| Formula | Symmetry | Functional | Volume of the conventional unit cell (Z = 1) [Å³] |
|---|---|---|---|
| InNi₂Sn₃ | P-4m2 | PET-OMat-S (machine-learned potential) | 122.4 |